Y₃Mg₂ (#123) by r²SCAN => heat of formation -0.1 eV atom⁻¹
ZrCu₄Ga (#216) by HSE06 => heat of formation -0.1 eV atom⁻¹
Mg₂Pt₂In (#127) by r²SCAN => heat of formation -0.7 eV atom⁻¹
InAl₅P₄Sb₂ (#156) by HSE06 (remark: doubtful: it includes the strain energy of another functional's geometry) => heat of formation -0.4 eV atom⁻¹